First-principles data

[DFT-r2SCAN] LaCrO4Cl (C2/m): average La Bader charge = 2.26 e, average Cr Bader charge = 2.22 e, average Cl Bader charge = -0.71 e, average O Bader charge = -0.94 e